First-principles data

With r2SCAN, we obtain for rubidium magnesium trichloride (space group Pm-3m, #221) a unit cell volume (Z = 1) of 125.4 Å³ and a volume per atom of 25.08 Å³. Calculations on inverse perovskite Ba3OPb with r2SCAN yield a unit cell volume of 165.4 Å³ and a number of formula units Z of 1. With r2SCAN, we obtain for Cd4CsO2Rb3Te4 (space group P1, #1) a volume of the unit cell of 446.2 Å³ and a number of formula units Z of 1. With PBEsol, we obtain for AlNbO8TaY (space group P2, #3) a unit-cell volume (Z = 1) of 136.7 Å³.